Cu$_{4}$BaS$_{4}$ (I4/m) / r2SCAN / volume of the unit cell (Z = 2): 339.1 Å³
V$_{2}$Mg$_{3}$S$_{8}$ (R$\bar{3}$m) / HSE06 / volume of the unit cell (hexagonal axes, 39 atoms): 837.8 Å³